Simulation summary

r2SCAN+rVV10 shifted to the HSE06 gap predicts that Cs3Rb2Br5 (C2/m) has a refractive index n (λ → ∞) of 1.62, an electronic dielectric constant of 2.61, a refractive index at 589 nm of 1.64, a birefringence Δn at long wavelengths of 0.001, a birefringence (λ = 589 nm) of 0.001 and a V-number of 38.
r2SCAN+rVV10 shifted to the HSE06 gap predicts that CsAlSe2 (C2/c) has a refractive index n (λ → ∞) of 2.03, an electronic dielectric constant of 4.11, a refractive index at 589 nm of 2.10, a birefringence Δn at long wavelengths of 0.074, a birefringence (λ = 589 nm) of 0.082 and a V-number of 21.
r2SCAN shifted to the HSE06 gap gives CeThTiN4 (Cmcm) a refractive index n (λ → ∞) of 3.54, an electronic dielectric constant of 12.5, a refractive index at 589 nm of 3.80, a birefringence Δn at long wavelengths of 0.034, a birefringence (λ = 589 nm) of 0.849 and a direct absorption edge (α = 1 μm⁻¹) of 1.16 eV.
r2SCAN shifted to the HSE06 gap gives NaAuUS3 (Cmcm) a refractive index n (λ → ∞) of 2.38, an electronic dielectric constant of 5.64, a refractive index at 589 nm of 2.52, a birefringence Δn at long wavelengths of 0.372, a birefringence (λ = 589 nm) of 0.485 and a direct absorption edge (α = 1 μm⁻¹) of 2.53 eV.
r2SCAN shifted to the HSE06 gap gives RaTcF6 (R-3m) a refractive index n (λ → ∞) of 1.60, an electronic dielectric constant of 2.55, a refractive index at 589 nm of 1.61, a birefringence Δn at long wavelengths of 0.017, a birefringence (λ = 589 nm) of 0.018 and a V-number of 60.
r2SCAN shifted to the HSE06 gap predicts that LiCa2CoN2 (P4_2/mnm) has a refractive index n (λ → ∞) of 2.48, an electronic dielectric constant of 6.16, a refractive index at 589 nm of 2.87, a birefringence Δn at long wavelengths of 0.029, a birefringence (λ = 589 nm) of 0.074 and a direct absorption edge (α = 1 μm⁻¹) of 2.29 eV.
r2SCAN shifted to the HSE06 gap gives Sr2ScAlO5 (Ima2) a refractive index n (λ → ∞) of 1.82, an electronic dielectric constant of 3.32, a refractive index at 589 nm of 1.85, a birefringence Δn at long wavelengths of 0.057, a birefringence (λ = 589 nm) of 0.061 and a V-number of 44.
r2SCAN shifted to the HSE06 gap gives Li2Ti2Pt2GaAl (P-4m2) a refractive index n (λ → ∞) of 4.11, an electronic dielectric constant of 16.9, a refractive index at 589 nm of 6.42, a birefringence Δn at long wavelengths of 0.002, a birefringence (λ = 589 nm) of 0.041 and a direct absorption edge (α = 1 μm⁻¹) of 2.08 eV.
r2SCAN shifted to the HSE06 gap gives La3RhO6 (R-3) a refractive index n (λ → ∞) of 2.13, an electronic dielectric constant of 4.55, a refractive index at 589 nm of 2.19, a birefringence Δn at long wavelengths of 0.098, a birefringence (λ = 589 nm) of 0.113 and a V-number of 26.
r2SCAN+rVV10 shifted to the HSE06 gap predicts that Bi3InTe6 (Cmc21) has a refractive index n (λ → ∞) of 4.55, an electronic dielectric constant of 20.7, a refractive index at 589 nm of 5.18, a birefringence Δn at long wavelengths of 0.430, a birefringence (λ = 589 nm) of 0.448 and a direct absorption edge (α = 1 μm⁻¹) of 0.94 eV.
r2SCAN shifted to the HSE06 gap predicts that Na3Er2TmO6 (C2/m) has a refractive index n (λ → ∞) of 1.80, an electronic dielectric constant of 3.24, a refractive index at 589 nm of 1.83, a birefringence Δn at long wavelengths of 0.088, a birefringence (λ = 589 nm) of 0.093 and a V-number of 43.
r2SCAN shifted to the HSE06 gap predicts that Rb4TlF5 (I4) has a refractive index n (λ → ∞) of 1.56, an electronic dielectric constant of 2.44, a refractive index at 589 nm of 1.58, a birefringence Δn at long wavelengths of 0.005, a birefringence (λ = 589 nm) of 0.006 and a V-number of 41.
r2SCAN+rVV10 shifted to the HSE06 gap gives Tl3CePu2S6 (C2/m) a refractive index n (λ → ∞) of 2.43, an electronic dielectric constant of 5.92, a refractive index at 589 nm of 2.57, a birefringence Δn at long wavelengths of 0.095, a birefringence (λ = 589 nm) of 0.176 and a direct absorption edge (α = 1 μm⁻¹) of 2.35 eV.
r2SCAN+rVV10 shifted to the HSE06 gap gives Y2CuInSe4 (Cmcm) a refractive index n (λ → ∞) of 2.90, an electronic dielectric constant of 8.40, a refractive index at 589 nm of 3.20, a birefringence Δn at long wavelengths of 0.014, a birefringence (λ = 589 nm) of 0.204 and a direct absorption edge (α = 1 μm⁻¹) of 1.56 eV.
r2SCAN+rVV10 shifted to the HSE06 gap predicts that C8H10Cd2N4O10S (P-1) has a refractive index n (λ → ∞) of 1.68, an electronic dielectric constant of 2.83, a refractive index at 589 nm of 1.71, a birefringence Δn at long wavelengths of 0.258, a birefringence (λ = 589 nm) of 0.283 and a V-number of 36.
r2SCAN+rVV10 shifted to the HSE06 gap predicts that Na2MgI2Br2 (Cmmm) has a refractive index n (λ → ∞) of 1.84, an electronic dielectric constant of 3.37, a refractive index at 589 nm of 1.88, a birefringence Δn at long wavelengths of 0.025, a birefringence (λ = 589 nm) of 0.030 and a V-number of 29.
r2SCAN+rVV10 shifted to the HSE06 gap gives C10H6N2O4 (C2/c) a refractive index n (λ → ∞) of 1.86, an electronic dielectric constant of 3.44, a refractive index at 589 nm of 1.94, a birefringence Δn at long wavelengths of 0.395, a birefringence (λ = 589 nm) of 0.489 and a V-number of 13.
r2SCAN+rVV10 shifted to the HSE06 gap gives NpSnCl6 (R-3) a refractive index n (λ → ∞) of 2.03, an electronic dielectric constant of 4.14, a refractive index at 589 nm of 2.17, a birefringence Δn at long wavelengths of 0.022, a birefringence (λ = 589 nm) of 0.038 and a direct absorption edge (α = 1 μm⁻¹) of 2.54 eV.
r2SCAN shifted to the HSE06 gap gives Cu3GeO2(PO4)2 (P2_1/m) a refractive index n (λ → ∞) of 1.79, an electronic dielectric constant of 3.20, a refractive index at 589 nm of 1.83, a birefringence Δn at long wavelengths of 0.100, a birefringence (λ = 589 nm) of 0.116 and a V-number of 29.
r2SCAN+rVV10 shifted to the HSE06 gap predicts that Rb3Ag3MgBr8 (R-3m) has a refractive index n (λ → ∞) of 1.80, an electronic dielectric constant of 3.26, a refractive index at 589 nm of 1.84, a birefringence Δn at long wavelengths of 0.015, a birefringence (λ = 589 nm) of 0.018 and a V-number of 31.
r2SCAN+U shifted to the HSE06 gap predicts that CaVP2O7 (P-1) has a refractive index n (λ → ∞) of 1.70, an electronic dielectric constant of 2.88, a refractive index at 589 nm of 1.71, a birefringence Δn at long wavelengths of 0.023, a birefringence (λ = 589 nm) of 0.024 and a V-number of 65.
r2SCAN+rVV10 shifted to the HSE06 gap predicts that C10H12O4S (P2_1) has a refractive index n (λ → ∞) of 1.69, an electronic dielectric constant of 2.86, a refractive index at 589 nm of 1.72, a birefringence Δn at long wavelengths of 0.135, a birefringence (λ = 589 nm) of 0.152 and a V-number of 32.
r2SCAN shifted to the HSE06 gap predicts that Ba3MgGe2O8 (P-3m1) has a refractive index n (λ → ∞) of 1.82, an electronic dielectric constant of 3.33, a refractive index at 589 nm of 1.85, a birefringence Δn at long wavelengths of 0.049, a birefringence (λ = 589 nm) of 0.051 and a V-number of 49.
r2SCAN+U+rVV10 shifted to the HSE06 gap gives FeBr2 (C2/m) a refractive index n (λ → ∞) of 2.02, an electronic dielectric constant of 4.08, a refractive index at 589 nm of 2.08, a birefringence Δn at long wavelengths of 0.092, a birefringence (λ = 589 nm) of 0.110 and a V-number of 22.